Computed values

According to the study of doping limits (r2SCAN, against HSE06's band edges), enargite-type Cu3PSe4 has a n-type doping limit below the conduction-band bottom of 0.59 eV and a p-type doping limit above the valence-band top of -1.06 eV.
At the the study of doping limits (r2SCAN, against HSE06's band edges) level, In3Rh6S4Sb in P2/m shows a n-type doping limit below the conduction-band bottom of 0.34 eV.